Calculated properties

[r2SCAN, intrinsic part, bands filled at 300 K] NaInO [#12]: spin Hall conductivity in r2SCAN = 1 ħ/e S/cm, spin Hall conductivity in r2SCAN with the spin along its own flow = 8 ħ/e S/cm
[r2SCAN, intrinsic part, bands filled at 300 K] KSbO3-type Bi3Os3O11 (remark: without its moments): spin Hall conductivity in r2SCAN = 231 ħ/e S/cm, spin Hall conductivity in r2SCAN with the spin along its own flow = 79 ħ/e S/cm